formula; symmetry; method; result
rhombohedral NaIF2; R-3m; PBE+SOC; conventional cell volume (hexagonal axes, 12 atoms) 285.8 Å³
rhombohedral Pt; R-3m; PBEsol; "unit cell volume (hexagonal axes, 9 atoms) 135.9 Å³; volume per atom 15.10 Å³"
orthorhombic TaSiC2; Pmm2; rev-vdW-DF2; "conventional cell volume 46.46 Å³; number of formula units Z 1"
cubic MoTlF6; Fm-3m; WC; "volume of the unit cell 821.4 Å³; number of atoms in the cell 32"
triclinic Al5Ga3P4As4; P1; GFN1-xTB (tight binding); "unit-cell volume 283.5 Å³; number of formula units Z 1; volume per atom 17.72 Å³"
D03 Cu3Al; -; AM05; "volume of the unit cell 192.6 Å³; number of formula units Z 4"
monoclinic K6Na6BiAs3; Cm; PBEsol; cell volume V (32 atoms) 1014 Å³
Al2AsP; Pmc21; GFN1-xTB (tight binding); "conventional cell volume 171.5 Å³; number of formula units Z 2"
tetragonal SrS2; I4/mcm; r2SCAN+rVV10; unit-cell volume (Z = 4) 283.8 Å³
rhombohedral Y5CSe4; R-3m; rev-vdW-DF2; "conventional cell volume (hexagonal axes) 662.7 Å³; number of atoms in the cell 30; volume per atom 22.09 Å³"
hexagonal Y7Rh3; P6_3mc; PBE; "volume of the conventional unit cell (Z = 2) 521.2 Å³; volume per atom 26.06 Å³"
orthorhombic Hf3TiO2N4; Ibca; HSE06; "cell volume V 966.4 Å³; number of formula units Z 8"